Simulation summary

Task: estimate the HSE06 hybrid DFT result for Zr4PdAg (I422, #97).
Answer: calculated Eg 0.00 eV

Q: What does r2SCAN meta-GGA give for CuInTiSe3 (Cmcm)?
A: The E_form is -0.79 eV per atom.

Task: estimate the r2SCAN+rVV10 result for boron phosphide (110) grown on tin telluride (110).
Answer: work of separation 1.44 J/m², minimum interfacial distance 2.31 Å and dipole potential step across the interface 1.04 eV

Q: What does DFT (PBEsol) give for Na2CdGe2S6 (Cc, #9)?
A: The E_form is -0.69 eV per atom.

Task: estimate the r2SCAN meta-GGA result for Nb3Co2Si (Fd-3m, #227).
Answer: phonon free energy at 50 K 38 meV atom⁻¹, phonon free energy at 100 K 36 meV atom⁻¹, phonon free energy at 200 K 21 meV atom⁻¹, phonon free energy at 298 K -5 meV atom⁻¹, phonon free energy at 600 K -123 meV atom⁻¹ and phonon free energy at 1000 K -339 meV atom⁻¹

Task: estimate the DFT (PBEsol) result for SrNiAuCd (R3m).
Answer: lowest optical-branch frequency at the BZ center (negative for an imaginary mode) 69.91 1/cm

Task: estimate the r2SCAN meta-GGA result for Ba4PdSi3 (Pmm2).
Answer: single-crystal elastic constant C11 44.9 GPa, single-crystal elastic constant C12 20.1 GPa, single-crystal elastic constant C13 16.2 GPa, single-crystal elastic constant C22 64.6 GPa, single-crystal elastic constant C23 25.1 GPa and single-crystal elastic constant C33 46.6 GPa

Task: estimate the r2SCAN meta-GGA result for La2MgNi3Sb4 (P-4m2).
Answer: distance between the nearest nickel and antimony atoms 2.54 Å, distance between the nearest magnesium and antimony atoms 2.74 Å and distance between the nearest lanthanum and antimony atoms 3.40 Å

Q: What does r2SCAN meta-GGA give for Cs2Zn2O3 (C2/m, #12)?
A: The density-of-states mass of conduction electrons is 0.35 m_e, the Nc at 300 K is 5.1e+18 per cm³, the ΔE to next CB is 1.95 eV, the effective hole mass is 2.3 m_e, the mh* (DOS) is 4.9 m_e and the valence-band effective DOS at 300 K is 2.7e+20 per cm³.

Q: What does r2SCAN+rVV10 give for C10H12N2O6SZn (C2/c, #15)?
A: The bulk elastic modulus is 22 GPa.

Q: What does HSE06 hybrid DFT give for CaFe2O4-type BaGd2O4?
A: The calculated minimum direct energy gap is 4.68 eV.

Task: estimate the r2SCAN meta-GGA result for MoInSn (Fddd, #70).
Answer: interband ε2 at 3 eV 17 and interband ε2 at 5 eV 16

Task: estimate the r2SCAN+rVV10 shifted to the HSE06 gap result for LaAgSnTe3 (Cmcm).
Answer: refractive index along the a axis at 589 nm 5.54, refractive index at 589 nm for light polarized along b 4.83 and nc(589 nm) 4.36

Q: What does r2SCAN+rVV10 shifted to the HSE06 gap give for BaAu2S2 (I4_1/amd, #141)?
A: The n⊥c (λ = 589 nm) is 2.59 and the nc(589 nm) is 2.68.

Task: estimate the BEEF-vdW result for ordered Ta8Al0.5Ga0.5 (C2/m, #12) (remark: doubtful: it includes the strain energy of another functional's geometry).
Answer: Ta8Al–Ta8Ga mixing energy (I4/mmm endmembers as reference) 0.798 meV atom⁻¹

Q: What does r2SCAN+U give for Mg3Ti4(PO4)6 (P-1, #2)?
A: The single-crystal elastic constant C11 is 277 GPa, the single-crystal elastic constant C12 is 62.6 GPa, the single-crystal elastic constant C13 is 56.8 GPa, the single-crystal elastic constant C22 is 199 GPa, the single-crystal elastic constant C23 is 90.7 GPa and the single-crystal elastic constant C33 is 168 GPa.

Q: What does r2SCAN meta-GGA give for Ca2Pd4Zn3 (Cmce, #64)?
A: The real part of the relative permittivity at 633 nm is -8.5 and the imaginary part of the dielectric function at 633 nm is 14.

Q: What does DFT (PBEsol) give for MoIrCo5Al (Amm2, #38) ((100) in-plane biaxial strain of -1%) (remark: doubtful: the average over energy may be far from the value at the Fermi level itself, and can even change the other way)?
A: The DOS within ~0.2 eV of EF is 1.191 states/eV per atom.

Task: estimate the r2SCAN meta-GGA result for MgAs2O6 (P-31m).
Answer: lowest optical-branch frequency at the BZ center (negative for an imaginary mode) 200.8 1/cm, κl,avg (300 K) 20.21 W/m-K, in-plane (⊥ c) lattice thermal conductivity at 300 K 25.57 W/m-K, κph ∥ c at 300 K 9.492 W/m-K and mean κ_lat of the monoisotopic crystal at T = 300 K 20.38 W/m-K

Q: What does r2SCAN+rVV10 give for K3Sr2PaTe6 (C2/m, #12)?
A: The mean K Bader volume is 22.8 Å^3, the mean Sr Bader volume is 20.6 Å^3, the mean Pa Bader volume is 22.4 Å^3 and the mean Te Bader volume is 53.7 Å^3.

Task: estimate the r2SCAN+U+rVV10 result for PaTiCl6 (C2/m, #12).
Answer: in-plane effective electron mass m*e,∥ 3.0 m_e, density-of-states mass of conduction electrons 7.5 m_e, Nc at 300 K 5.1e+20 per cm³, energy of the next same-spin conduction band above the lowest conduction band 0.02 eV, energy of the opposite-spin conduction band minimum above the CBM 0.47 eV and effective hole mass 33 m_e

Q: What does r2SCAN meta-GGA give for Mg4Pt5Al (P4/mmm)?
A: The resistivity–mean free path product along the worst axis is 15.0 ×10⁻¹⁶ Ω m².

Q: What does r2SCAN meta-GGA give for NbPdBi (I4/mmm)?
A: The volume-normalised absorption cross-section of a small spherical particle in water over 400–700 nm is 15 μm²/μm³ and the volume-normalised absorption cross-section of a small spherical particle in water over 700–1350 nm is 5.6 μm²/μm³.

Q: What does r2SCAN+rVV10 shifted to the HSE06 gap give for Na2BiNpSe4 (P2/m, #10)?
A: The index of refraction at 589 nm almost perpendicular to the ab-plane is 2.75, the 589 nm refractive index along an indicatrix axis inclined at 5° to a is 2.99 and the refractive index at 589 nm for light polarized along b is 3.43.

Task: estimate the r2SCAN meta-GGA result for Hf3Sn (Pm-3m).
Answer: magnetic moment per atom 0.00 μB per atom

Task: estimate the r2SCAN+rVV10 result for CsGdZnSe3 (Cmcm, #63) (at 300 kelvin).
Answer: median speed of heat-carrying phonons along the lowest-κ direction 0.91 km/s and median phonon lifetime (heat-carrying modes, minimum-κ direction) 15 ps

Q: What does r2SCAN meta-GGA give for HfMnSi (001) (Pnma, #62) (Hf termination above Si)?
A: The surface formation energy is 2.51 J/m².

Q: What does r2SCAN+SOC give for MgPb3SnS5 (R3m) (-1.2% uniaxial strain along [0001])?
A: The calculated direct gap Eg,dir is 0.259 eV.

Task: estimate the DFT (PBEsol) result for Y3ZnAl2 (P4/mmm, #123) (lattice parameters set to Sc3ZnAl2 values).
Answer: DOS within ~0.2 eV of EF 0.476 states/eV per atom, ħω_p (directional average) 2.990 eV, unscreened plasma energy in the basal plane 3.013 eV, ħω_p,c 2.943 eV, mean ρ0 × λ over crystal directions 23.18 10⁻¹⁶ Ω m² and (ρλ)_ab 21.07 10⁻¹⁶ Ω m²

Task: estimate the HLE17 result for Li4HF3 (Pm-3m, #221) (+1.5% [111] uniaxial strain, lateral dimensions fixed) (remark: doubtful: the differences between the cells may be largely numerical noise or rounding).
Answer: harmonic average of the effective mass of holes over crystal directions 3.212 m_e

Task: estimate the r2SCAN+rVV10 result for Cu3Al(001) grown on potassium tetrachloropalladate(II) (111) (remark: this method failed a lab check: work of separation).
Answer: work of separation 0.95 J/m²

Q: What does r2SCAN+rVV10 give for AcIF2 (P-3m1)?
A: The per-atom electron population of the occupied Ac(6d) states is 1.1, the actinium 6d band centre (filled states only, valence band top at zero) is -4.07 eV, the per-atom electron population of the occupied Ac(5f) states is 0.4, the actinium 5f band centre (filled states only, valence band top at zero) is -3.91 eV, the per-atom electron population of the occupied I(5p) states is 5.2 and the iodine 5p band centre (filled states only, valence band top at zero) is -0.98 eV.